Compound  Space group  Method  Remark  Result
RhBaO3  P6_3/mmc, #194  WC  -  cell volume (10 atoms) 141.6 Å³
Ta4Nb5In  P4/mmm  r²SCAN  -  cell volume (Z = 1) 183.6 Å³
Zn6Hg2S6TeSe  Imm2  HSE  -  cell volume 730.8 Å³; number of formula units Z 2
Hg3PtCa6  Immm, #71  r²SCAN  -  cell volume 1147 Å³; number of formula units Z 4; volume per atom 28.67 Å³
NiKSe2  R-3m, #166  r2SCAN+rVV10  -  cell volume (hexagonal axes, 12 atoms) 263.2 Å³; volume per atom 21.93 Å³
BiSb3Se2Te4  Cm  PET-MAD-S 1.6+D3(BJ) (machine-learned potential)  -  cell volume (20 atoms) 628.3 Å³; volume per atom 31.42 Å³
La2BaO4  Pnma, #62  HSE  -  cell volume 500.6 Å³; number of formula units Z 4
VSbO5  Pm, #6  AM05  -  cell volume 88.88 Å³; number of formula units Z 1; volume per atom 12.70 Å³
CrB-type TaB  -  MS-B86bl  -  cell volume 89.65 Å³; number of atoms in the cell 8; volume per atom 11.21 Å³
SnVO4  Cmmm, #65  GGA-PBEsol  -  cell volume (12 atoms) 131.5 Å³; volume per atom 10.96 Å³
LuV2  P6/mmm  MS-PBEl  -  cell volume 53.31 Å³; number of formula units Z 1; volume per atom 17.77 Å³
Zn2PtPd3Ca4  C2, #5  SG4  -  cell volume (20 atoms) 415.1 Å³; volume per atom 20.76 Å³
CuIr2Sm2  Immm, #71  r²SCAN  -  cell volume 201.4 Å³; number of formula units Z 2; volume per atom 20.14 Å³
WTa2TiN4  P3m1, #156  HSE  -  cell volume (Z = 1) 81.87 Å³
RuZrBa2O6  Fm-3m, #225  SevenNet-0 (machine-learned potential)  -  cell volume (40 atoms) 572.8 Å³
Ni4SmNaSi2  P-6m2, #187  GGA-PBEsol  -  cell volume 133.2 Å³; number of atoms in the cell 8
β-HgS  -  DFT-LDA  -  cell volume 201.0 Å³; number of formula units Z 4; volume per atom 25.12 Å³
Nb5LuC6  C2/m, #12  r²SCAN  -  cell volume (Z = 2) 278.6 Å³; volume per atom 11.61 Å³
CsC4Bi2Se  P2/m  r2SCAN+rVV10  -  cell volume 375.2 Å³; number of atoms in the cell 16
PbB2S4  I422  DFT-LDA  -  cell volume 252.5 Å³; number of atoms in the cell 14
GaPt6Ca2B  R-3m, #166  r²SCAN  -  cell volume (hexagonal axes, 30 atoms) 530.1 Å³; volume per atom 17.67 Å³
Al2Co5GeB2  P4/mbm, #127  r²SCAN  -  cell volume 201.0 Å³; number of formula units Z 2
K4Ca3(CO3)5  P-62m  r²SCAN  -  cell volume (27 atoms) 409.3 Å³
Pt3Y2Ca2  R-3m, #166  r²SCAN  -  cell volume (hexagonal axes, Z = 3) 496.9 Å³
Al4As3Sb  I-42m, #121  GFN1-xTB (tight binding)  -  cell volume 360.9 Å³; number of formula units Z 2; volume per atom 22.55 Å³
SrPdNiBiSb  P4/nmm  r²SCAN  -  cell volume 228.6 Å³; number of atoms in the cell 10
Rb16K7AgRh8Cl48  P-3m1  HSEsol  -  cell volume (80 atoms) 2534 Å³; volume per atom 31.68 Å³
Co2HfSi2  I4/mmm  r²SCAN  -  cell volume 130.7 Å³; number of atoms in the cell 10
Ca2Cu2AsSb  Pmma  r²SCAN  -  cell volume 260.9 Å³; number of atoms in the cell 12
CdK2SiO4  I-4, #82  MACE-MPA-0 (machine-learned potential)  doubtful: it relaxed to a cell whose proportions differ from the given one's by over 8%  cell volume (16 atoms) 268.8 Å³
MgZn7Se8  I-42m  PET-OMat-S+D3(BJ) (machine-learned potential)  -  cell volume 737.9 Å³; number of formula units Z 2; volume per atom 23.06 Å³
Rb2Al2O(OH)6  Aea2  r²SCAN  -  cell volume (68 atoms) 808.5 Å³